DFT results

compound & space group & system & functional & remark & result \\
\hline
Mo1 Rh9 Ti2 & P4/mmm, No. 123 & - & r2SCAN & - & field gradient Vzz (Ti) 0.21 ×10²¹ V/m²; field gradient's asymmetry (Ti) 0.00; quadrupole coupling size (Ti) 1.25 MHz; highest NQR line (Ti) 0.267 MHz \\
Co3Ir7 & C2/m & dilute Ti solute & r2SCAN & - & heat of solution of Ti -2.71 eV; heat of solution of Ti at saturation 0.56 eV; change of volume by one atom of Ti 3.6 Å³ \\
B1 Mg1 O5 V2 & Pbam, No. 55 & - & r2SCAN+U & - & net magnetic moment 0.0 μB/atom \\
Pa1 S6 Tl2 Y2 & C2/m, No. 12 & - & r2SCAN+rVV10 shifted to the HSE06 gap & - & refractive index at long wavelengths 2.34; electronic permittivity 5.45; refractive index at 589 nm 2.72; birefringence at long wavelengths 0.061; birefringence at 589 nm 0.391; onset of direct absorption at 1 per μm 2.09 eV \\
cubic CsFeO$_2$ & - & - & r2SCAN & not the ground state & calculated band gap 0.8 eV \\
Ca2 O2 S2 Sn1 & C2/m, No. 12 & T = 300 K & r2SCAN & - & lattice thermal conductivity 3.6 W/(m K); isotopically pure lattice thermal conductivity 3.7 W/(m K); lattice thermal conductivity in 100 nm grains 2.8 W/(m K); lattice thermal diffusivity 1.8 mm²/s; isochoric heat capacity 1.97 MJ/(m³ K); heat capacity weighted anharmonic linewidth percent of frequency 2.8 \\
ordered Ti$_{0.25}$Zr$_{0.75}$ & Pmm2, No. 25 & - & PBEsol & - & density of states within about 0.2 eV of the Fermi level 1.154 states/eV per atom; Drude plasma energy (mean over directions) 3.698 eV; resistivity times mean free path, ρλ (mean over directions) 14.05 10⁻¹⁶ Ω m² \\
F6 K1 Na2 U1 & R3, No. 146 & - & r2SCAN+U & - & magnetisation 0.22 T \\
Cr1 N1 Zr2 & P$\bar{3}$m1, No. 164 & - & PBEsol & - & density of states within about 0.4 eV of the Fermi level 0.664 states/eV per atom; shear modulus (Hill average) 80.01 GPa; Young's modulus (Hill average) 198.9 GPa; elastic constant C11 272.9 GPa; elastic constant C12 86.75 GPa; elastic constant C13 55.71 GPa \\
Ba1 Ga4 O7 & Pmn2$_1$, No. 31 & - & r2SCAN & without LO-TO splitting & highest zone-center phonon frequency 790 cm-1 \\
Au1 Mg2 & P$\bar{6}$2m, No. 189 & - & r2SCAN & - & shear modulus 22.6 GPa; Young's modulus 60.9 GPa; Poisson ratio 0.35; density 6.98 g/cm³; hydrostatic bulk modulus 64.8 GPa; universal anisotropy index 4.8 \\
Br6 Mg1 Rb1 Sc1 & P$\bar{3}$1c, No. 163 & - & r2SCAN+rVV10 & - & isochoric specific heat at 298 K 0.340 J/(g K) \\
Ba2SrTaO6 & C2/m & - & r2SCAN & - & nearest neighbours (Ta–O) 1.99 Å; nearest neighbours (Sr–O) 2.44 Å; nearest neighbours (Ba–O) 2.68 Å \\
Ca1 O4 Pu1 & R$\bar{3}$m, No. 166 & - & r2SCAN+U & - & energy above hull 34 meV/atom; density 7.64 g/cm³ \\
(001)-oriented Ge2 Mo3 Si4 surface & I4/mmm, No. 139 & thickness t = 11.9 Å & r2SCAN & - & density of states within about 0.2 eV of the Fermi level 0.393 states/eV per atom \\
CoBiS3 & C2/m & - & rev-vdW-DF2 & doubtful: the gap is so narrow that the bands may be crossed or inverted & calculated band gap 0.1 eV \\
Pt2 Sc2 Si1 & C2/c, No. 15 & - & r2SCAN & - & nearest neighbours (Pt–Si) 2.47 Å; nearest neighbours (Sc–Pt) 2.77 Å \\
monoclinic Nb$_6$C$_5$ & - & - & r2SCAN & - & vibrational free energy (50 K) 71 meV/atom; vibrational free energy (100 K) 70 meV/atom; vibrational free energy (200 K) 63 meV/atom; vibrational free energy (298 K) 48 meV/atom; vibrational free energy (600 K) -31 meV/atom; vibrational free energy (1000 K) -191 meV/atom \\
Au1 Ba2 Bi3 & Pmm2, No. 25 & - & r2SCAN+rVV10 & - & reflectance (450 nm) 42 %; reflectance (550 nm) 43 %; reflectance (633 nm) 45 %; reflectance (650 nm) 44 % \\
Gd1 Mn1 S3 Tl1 & Cmcm, No. 63 & - & r2SCAN+rVV10 & - & electron mass (along c) 2.3 m_e; electron mass (along a) 3.3 m_e; electron mass (along b) 16 m_e \\
La6Sb3Se2S & C2/m & - & r2SCAN+rVV10 & - & elastic constant (C46) -11.1 GPa \\
Co1 Nb3 Se8 & Pmm2, No. 25 & - & r2SCAN+rVV10 & - & shear modulus 25.9 GPa; Young's modulus 65.3 GPa; Poisson ratio 0.26; density 6.29 g/cm³; hydrostatic bulk modulus 37.8 GPa; universal anisotropy index 3.2 \\
C1 Zn1 Zr3 & Cmcm, No. 63 & - & r2SCAN & - & resistivity at 300 K (a) 35 μΩ cm; resistivity at 300 K (b) 98 μΩ cm; resistivity at 300 K (c) 93 μΩ cm \\
Ti4CoIr & P4/mmm & - & r2SCAN & metallic, and in good metals electrons carry most of the heat & bulk over shear modulus 1.79; longitudinal sound speed 5.89 km/s; transverse sound speed 3.33 km/s; mean sound speed 3.70 km/s; Debye temperature 449 K; minimum lattice thermal conductivity 1.2 W/(m K) \\